First-principles data

r²SCAN+rVV10 run on NaBeCl3 (P-1) finished: average volume of sodium atoms by Bader partitioning = 10.0 Å³, average volume of beryllium atoms by Bader partitioning = 1.8 Å³, average volume of chlorine atoms by Bader partitioning = 34.1 Å³
r2SCAN meta-GGA run on Ba2MgAg6In (C2/m) finished: unscreened Drude plasma energy = 3.18 eV, minimum unscreened plasma energy over polarizations = 2.50 eV, lowest bulk plasmon energy = 8.05 eV, plasmonic FOM (−Re ε/Im ε) at 633 nm = 1.0, opaque-surface solar absorptance α_sol = 31 %, VLT (10 nm film) = 40 %
SevenNet-l3i5+D3(BJ) (machine-learned potential) run on ordered Zn₀.₆Mg₀.₄S₀.₈Se₀.₂ (I4̄m2, tetragonal) finished: volume per atom = 21 Å^3/atom
r²SCAN shifted to the HSE06 gap run on Rb₂GeF₄ (Cmcm, orthorhombic) finished: long-wavelength index of refraction = 1.54, ε_inf = 2.37, index of refraction at 589 nm = 1.57, long-wavelength Δn = 0.109, birefringence Δn at 589 nm = 0.160, νd = 19
r²SCAN+U run on NiMn₂TiO₆ (R3̄, rhombohedral) finished: E_f = -2.2 eV atom⁻¹
r²SCAN + SOC run on LaCoAsN (P4/nmm, tetragonal) finished: spin contribution to the magnetization = 0.11 T
r2SCAN meta-GGA run on PbB₂GeO₆ (R3̄, rhombohedral) finished: volume per atom = 11 Å^3/atom
optB88-vdW+U run on Mg₂LaSmCu₄ (P6̄m2, hexagonal), +1% uniaxial strain parallel to [0001] finished: computed band gap = 0.0 eV
r²SCAN+rVV10 and r²SCAN run on Bi₂S₃ (C2/m, monoclinic) finished: average energy of the polar longitudinal-optic modes = 28 meV
r2SCAN meta-GGA run on Am₄Pd₃Cu (Pmm2, orthorhombic) finished: EFG Vzz (Cu) = 3.67 ×10²¹ V/m², EFG asymmetry parameter η at the Cu site = 0.51, magnitude of e²qQ/h at the Cu site = 19.5 MHz, highest-frequency Cu NQR line = 10.2 MHz
r²SCAN+rVV10 run on Pnma Sb₂S₃ (100) with a P4₂/n Zr₃Si (100) overlayer (remark: this method failed a lab check: work of separation) finished: work of separation per unit area = 3.25 J m-2
HSE06 hybrid DFT run on MnGeTe₃ (R3̄, rhombohedral), FM state finished: maximum atom-resolved spin moment = 4.199 Bohr magnetons